Simulation summary

Crystal  Symmetry  Theory  Frequency of the lowest Γ-point optical mode (negative values denote imaginary frequencies) [cm^-1]
Ca2Hg2SiGe  P-6m2, no. 187  DFT (LDA)  -90.69